First-principles data

When Ru2CoAl3 (P4/mmm, No. 123) is calculated with optB88-vdW, the unit cell volume is 77.64 Å³, the number of formula units Z is 1 and the volume per atom is 12.94 Å³.
We ran SevenNet-0 (machine-learned potential) on C40 CrSi2 (P6222) and found that its unit cell volume is 107.0 Å³ and its number of formula units Z is 3.